Calculated properties

When Sc₂NaTe₄ in P2/m, #10 is calculated with r²SCAN, the magnetic moment is 0.00 μB/formula unit.